Calculated properties

compound  symmetry  theory  remark  result
Bi4Th3O11I2  Cm  r2SCAN+rVV10  -  total spin moment 0.00 μB per formula unit
orthorhombic HfIrCoIn  Imm2  GGA-PBEsol  another spin order may be lower  total magnetic moment per formula unit 1.01 μB
cubic Na₆MnCl₈  Fm3̄m  r²SCAN  other calculations of this phase find no net moment  magnetic moment 5.00 μB per formula unit
hexagonal Ba₂PtCoSb₂  P6̄m2  HSEsol  another spin order may be lower  magnetic moment per formula unit 2.23 μB
rhombohedral Ac₂BiI₂  R3̄m  rev-vdW-DF2  -  total magnetic moment 0.00 μB/formula unit
rhombohedral Co₃PO₄F₃  R3  PBE+U  -  net moment per formula unit 0.00 μB
tetragonal La₃Pt₄Ge₄  P4̄m2  r²SCAN  -  total spin moment 0.00 μB/formula unit
MnPtAs  Pmmn  r²SCAN  -  total magnetic moment 4.07 μB/formula unit